Computed values

* Pt12PdFe3 (P4/mmm, no. 123): r²SCAN size of the spin moment per iron atom with spin-orbit interaction included 3.55 μB, spin contribution to the total magnetic moment with SOC 14.51 μB per formula unit
* Al5IrNiLa (Imm2, no. 44): r²SCAN bandwidth of hyperbolic dispersion 0.00 eV, ⟨ε_2^inter⟩ (800–2500 nm) 34
* PtCoVNb (Pmmm, no. 47): r²SCAN mean Bader basin volume V_Bader of Nb 13.4 Å³, mean Bader basin volume V_Bader of V 10.3 Å³, mean Bader basin volume V_Bader of Co 12.9 Å³, mean Bader basin volume V_Bader of Pt 20.3 Å³
* CoPr2O4 (Cmce, no. 64), u: 6.0, double counting: following, kelvin: 600: PBEsol+DMFT at 600 K with U = 6 eV (remark: 4f levels left out) magnetic-ion contribution to the states at the poorer edge of the DMFT gap (0 if there is no gap or a wide band sets it) 56 %
* Sr4AuN2 (Cmcm): r2SCAN+rVV10 electric field gradient (EFG) V_zz at nitrogen nuclei 0.77 ×10²¹ V/m², η_Q(N) 0.15, N NQCC (absolute value) 0.382 MHz, maximum nitrogen nuclear quadrupole resonance (NQR) frequency 0.301 MHz
* HfTi3Se (Pnma), neutral Ti vacancy, site 4c at 0.42 0.25 0.72, Ti-rich: r²SCAN defect formation enthalpy ΔH_f 1.48 eV
* Pd3Au4Cu (C2/m), neutral Au vacancy (next to 4 Au, 3 Cu and 5 Pd), 32-atom cell: GGA-PBEsol (remark: doubtful: the average over energy may be far from the value at the Fermi level itself, and can even change the other way) DOS near E_F (about ±0.4 eV) 0.652 states/eV per atom
* o-HfO2 (Pca2_1, no. 29), palladium-on-hafnium substitution: r2SCAN with HSE06 band edges number of unpaired electrons in the -4 charge state 0.00
* film of Sc2Te3 (001) (Fddd) on ZnTe (110) (F-43m): r2SCAN+rVV10 work of separation 0.79 J m⁻², minimum atom–atom distance between film and substrate 2.64 Å, interfacial dipole energy -0.11 eV
* GaZn2Ir2NiZr3 (Amm2, no. 38): r²SCAN electron occupation of the 4d subshell per zirconium atom 3.2, barycentre of the filled part of the Zr 4d band referenced to the Fermi energy -2.61 eV, electron occupation of the 3d subshell per nickel atom 8.9, barycentre of the filled part of the Ni 3d band referenced to the Fermi energy -1.83 eV, electron occupation of the 5d subshell per iridium atom 8.0, barycentre of the filled part of the Ir 5d band referenced to the Fermi energy -3.16 eV
* NbMgB4 (Immm, no. 71): r²SCAN orbital-resolved DOS at E_F for Nb 4d (eV⁻¹ per Nb atom) 0.64, orbital-resolved DOS at E_F for B 2p (eV⁻¹ per B atom) 0.099
* BaZr2As2 (I4/mmm): GGA-PBEsol formation energy -0.96 eV/atom
* Ti2Ho2O7 pyrochlore: r²SCAN electronic dielectric constant 5.41, refraction index 2.33, refractive index anisotropy (Δn) 0.000, normal-incidence reflectivity from ε_∞ 0.159, electronic polarizability 18.1 Å³ per formula unit
* Pt2FeTi(112) surface (I4/mmm, no. 139): r²SCAN work function 4.60 eV
* InNb4C2O (P-6m2, no. 187): r²SCAN DOS at the Fermi level 0.35 per eV per atom
* Li2GeS3 (Cmc2_1, no. 36): r2SCAN shifted to the HSE06 gap refractive index in the long-wavelength limit 2.12, electronic dielectric constant 4.50, real part of the complex refractive index at 589 nm 2.21, Δn (long-wavelength limit) 0.052, birefringence Δn at 589 nm 0.071, constringence 18
* GaNbHfC(10-11) surface (P-3m1, no. 164), half a plane of C termination above Ga: r²SCAN work function 4.23 eV
* cubic Mn3B7O13I boracite: r2SCAN+U (remark: without LO-TO splitting) highest-frequency Γ mode without LO–TO splitting 1221 1/cm
* RbN3 (P4/mmm, no. 123): r2SCANh static ε_r 5.6
* PtMgCa (P-62m, no. 189): r²SCAN Mg NQCC (absolute value) 3.45 MHz, maximum magnesium nuclear quadrupole resonance (NQR) frequency 0.982 MHz
* 2H-TaSe2(0001) surface (P6_3/mmc, no. 194), Se termination above Ta: r2SCAN+rVV10 outward shift δz of outer Se atoms with respect to mid-slab 0.00 Å
* MnTe (I-4m2, no. 119): r2SCAN-L magnetic moment per atom 0.00 μB per atom
* Pt9Pd2Ni (P4/mmm, no. 123): r²SCAN size of the spin moment per nickel atom with spin-orbit interaction included 1.06 μB
* PbSrSSe (P4/mmm, no. 123): GGA-PBEsol lowest optical-branch frequency at the BZ center (negative for an imaginary mode) -32.42 1/cm